## iridium monosilicide/aluminum phosphide (001) contact
r²SCAN results
interface energy: 1.49 J/m²

## monoclinic GaAl₇N₈ (Cm), T = 600 K
r²SCAN results
lattice thermal conductivity: 55 W/(m K)
isotopically pure lattice thermal conductivity: 55 W/(m K)
lattice thermal conductivity in 100 nm grains: 24 W/(m K)
lattice thermal diffusivity: 16 mm²/s
isochoric heat capacity: 3.42 MJ/(m³ K)
heat capacity weighted anharmonic linewidth percent of frequency: 0.56

## trigonal SrAlGeH (P3m1)
r²SCAN results
mean on site force constant (Sr): 71 N/m
mean on site force constant (Al): 155 N/m
mean on site force constant (Ge): 129 N/m
mean on site force constant (H): 63 N/m

## monoclinic La₂PdPtSn₄ (Pm)
r²SCAN results
bulk modulus: 83 GPa

## orthorhombic LiRuO₂ (Pnnm)
r²SCAN results
reflectance (450 nm): 40 %
reflectance (550 nm): 45 %
reflectance (633 nm): 50 %
reflectance (650 nm): 50 %

## orthorhombic La₃Mg₂Pd₃In (Amm2)
r²SCAN results
shear modulus: 24.3 GPa
Young's modulus: 65.0 GPa
Poisson ratio: 0.34
density: 6.87 g/cm³
hydrostatic bulk modulus: 67.2 GPa
universal anisotropy index: 0.39

## tetragonal UCu₄Al₈ (I4/mmm)
r²SCAN results
formation energy: -0.28 eV/atom

## cubic Ba₂TbSbO₆ (Fm3̄m), hole transport
HSE06 results
Seebeck coefficient at 900 K (doping 1e+18 per cm³): 847 μV/K
Seebeck coefficient at 900 K (doping 1e+19 per cm³): 648 μV/K
Seebeck coefficient at 900 K (doping 1e+20 per cm³): 450 μV/K
Seebeck coefficient at 900 K (doping 1e+21 per cm³): 252 μV/K

## CuAu(101) on LaScO3(100) (orthorhombic perovskite structure)
r2SCAN+rVV10 with HSE06 band edges results
electron barrier: 2.85 eV

## monoclinic HfTi₃O₈ (Cm)
r²SCAN results
electron effective mass: 0.75 m_e

## orthorhombic Ge₂ON₂ (Cmc2₁), Er-for-Ge substitution
r2SCAN with HSE06 band edges results
remark: further charges may be stable; 4f levels left out
transition level above valence band (0/-1): 1.43 eV
transition level below conduction band (0/-1): 3.00 eV

## MgTaCoIr (F-43m)
r²SCAN results
absorption of a small sphere in water (400 to 700 nm): 8.1 μm²/μm³
absorption of a small sphere in water (700 to 1350 nm): 4.4 μm²/μm³

## cubic Rb₄CoH₆ (Im3̄m)
r²SCAN results
colour CIELAB (L*): 16
colour CIELAB (a*): 13
colour CIELAB (b*): -12
colour CIELAB (C*): 18

## cubic SiAs₄Se₈ (F4̄3m), Ge-for-As substitution, at the chemical potential limit most favorable to the defect
r2SCAN+rVV10 with HSE06 band edges results
formation energy with Fermi level at valence band top (charge -1): 0.90 eV

## silver(001) deposited on scandium phosphate (100)
r2SCAN+rVV10 results
spacing: 2.25 Å

## Sr4MgAg3 (Pmm2)
r²SCAN results
plasma frequency: 3.73 eV
rms Fermi velocity: 5.63 ×10⁵ m/s
resistivity times mean free path: 21.4 ×10⁻¹⁶ Ω m²
lowest plasma frequency: 3.11 eV
highest plasma frequency: 4.43 eV
resistivity times mean free path along best axis: 15.6 ×10⁻¹⁶ Ω m²